First-principles data

VPt₂TeSe₅ (Cm, No. 8)
functional: DFT-PBEsol
⟨d⟩ from the V site to its 6 NNs: 2.527 Å